First-principles data

r2SCAN+rVV10 run on Bi5AuSr8 (I-4) finished: shear modulus = 18.1 GPa, Young's modulus = 45.7 GPa, Poisson ratio = 0.26, density = 6.35 g/cm³, hydrostatic bulk modulus = 31.9 GPa, universal anisotropy index = 0.49